DFT results

[LDA] RhCo intermetallic (#166) (remark: not the ground state; doubtful): magnetic moment = 1.41 μB per formula unit